According to DFT (r2SCAN), BaNbVO6 (P3) has an average vibrational frequency of the barium atoms of 86 cm^-1, an average vibrational frequency of the niobium atoms of 250 cm^-1, an average vibrational frequency of the vanadium atoms of 344 cm^-1 and an average vibrational frequency of the oxygen atoms of 433 cm^-1.
According to SevenNet-0+D3(BJ) (machine-learned potential), rhombohedral Al2In3P2Sb3 (R3m) has an average volume per atom of 28.1 Å³/atom.
At the r²SCAN+D4 level, BiGeTe3 (P-31m) shows a crystallographic density Dx of 6.40 g/cm^3 and a formation energy ΔEcp relative to the most competing phases of -33 meV per atom.
According to DFT (r2SCAN), tetragonal Nb5TaW2 (I4/mmm) has an ε2 at 0.5 eV excluding the intraband (Drude) term of 35, an ε2 at 0.75 eV excluding the intraband (Drude) term of 29, an ε2 at 1 eV excluding the intraband (Drude) term of 15, an ε2 at 1.25 eV excluding the intraband (Drude) term of 14, an ε2 at 1.5 eV excluding the intraband (Drude) term of 17 and an ε2 at 2 eV excluding the intraband (Drude) term of 21.
According to DFT-PBEsol, Lu10PN (P2/m) (remark: without LO-TO splitting) has a highest-frequency Γ mode without LO–TO splitting of 427 cm^-1.
At the r²SCAN+U+rVV10 level, tetragonal Cl4I2MoRb2 (I4/mmm) shows an energy above the convex hull of 84 meV per atom, a crystallographic density Dx of 3.77 g/cm^3 and an E_form (SOC) of -1.424 eV/atom.
According to DFT (r2SCAN), cubic CGaY3 (Pm-3m) has an EFG Vzz (Y) of -23.8 ×10²¹ V/m², an Y quadrupolar asymmetry parameter ηQ of 0.00, an EFG Vzz (Ga) of 0.00 ×10²¹ V/m² and an EFG Vzz (C) of 0.00 ×10²¹ V/m².
At the DFT (r2SCAN) level, monoclinic CeHo3S6 (P21/m) (at 600 K) shows a lattice thermal conductivity along the a axis within a single 100 nm grain of 1.1 W/m-K, a b-axis lattice thermal conductivity of a single 100 nm grain of 1.8 W/m-K and a single-grain lattice thermal conductivity κl (c axis, 100 nm grain) of 1.3 W/m-K.
At the DFT (r2SCAN) level, trigonal CaHfO6Te (P-31c) shows a magnitude of the Hf quadrupole coupling constant of 1784 MHz, a frequency of the uppermost Hf NQR line of 382 MHz, an EFG Vzz (Te) of 1.64 ×10²¹ V/m², a Te quadrupolar asymmetry parameter ηQ of 0.00, an EFG Vzz (O) of 10.1 ×10²¹ V/m² and an O quadrupolar asymmetry parameter ηQ of 0.23.
At the DFT (r2SCAN) level, amorphous Fe51Co34Zr15 (remark: a learned potential made the glass) shows a harmonic vibrational heat capacity per unit mass at 100 K of 0.231 J g⁻¹ K⁻¹, a harmonic vibrational heat capacity per unit mass at 150 K of 0.305 J g⁻¹ K⁻¹, a harmonic vibrational heat capacity per unit mass at 200 K of 0.342 J g⁻¹ K⁻¹, a harmonic vibrational heat capacity per unit mass at 250 K of 0.361 J g⁻¹ K⁻¹, a harmonic vibrational heat capacity per unit mass at 300 K of 0.373 J g⁻¹ K⁻¹ and a harmonic vibrational heat capacity per unit mass at 400 K of 0.385 J g⁻¹ K⁻¹.
At the hybrid DFT (HSE06) level, cubic Nb6RuSn (Pm-3) shows a density of states within about 0.2 eV of the Fermi energy of 0.540 states/eV per atom.
At the HSE06 with spin–orbit coupling level, monoclinic As4Hf2NiPd3Zr (Pm) shows an intrinsic conductivity per unit relaxation time (σ/τ) along the best-conducting principal axis at T = 300 K of 34 ×10¹⁸ per Ω m s, an intrinsic conductivity per unit relaxation time (σ/τ) along the best-conducting principal axis at T = 600 K of 38 ×10¹⁸ per Ω m s, an intrinsic conductivity per unit relaxation time (σ/τ) along the best-conducting principal axis at T = 900 K of 44 ×10¹⁸ per Ω m s, a relaxation-time-normalized conductivity at 300 K (undoped, second-highest principal value) of 17 ×10¹⁸ per Ω m s, a relaxation-time-normalized conductivity at 600 K (undoped, second-highest principal value) of 19 ×10¹⁸ per Ω m s and a relaxation-time-normalized conductivity at 900 K (undoped, second-highest principal value) of 21 ×10¹⁸ per Ω m s.
At the DFT (r2SCAN) level, a dilute La impurity in MAX-phase CGaTa2 (remark: it replaces Ta; with a chemical potential of -0.74 eV for the replaced atom) shows an E_sol relative to the pure solute element of 1.68 eV.
According to r²SCAN+rVV10, monoclinic DyLa2Te6Tl3 (C2/m) has an electron density-of-states effective mass of 2.8 m₀, an effective density of states in the conduction band at 300 K of 1.2e+20 per cm³, an energy separation between the two lowest conduction bands of 0.16 eV, a valence-band hole effective mass of 0.27 m₀, a hole DOS mass mdh of 0.26 m₀ and an effective DOS Nv (T = 300 K) of 3.4e+18 per cm³.
According to r²SCAN+rVV10, ZrTiS4 (P2/m) has a compression modulus of 40 GPa.
According to DFT (r2SCAN), tetragonal MgPt2Sb2Zr (I-42d) has a phonon contribution to the Helmholtz free energy (T = 50 K) of 28 meV per atom, a phonon contribution to the Helmholtz free energy (T = 100 K) of 24 meV per atom, a phonon contribution to the Helmholtz free energy (T = 200 K) of 3 meV per atom, a phonon contribution to the Helmholtz free energy (T = 298 K) of -28 meV per atom, a phonon contribution to the Helmholtz free energy (T = 600 K) of -168 meV per atom and a phonon contribution to the Helmholtz free energy (T = 1000 K) of -414 meV per atom.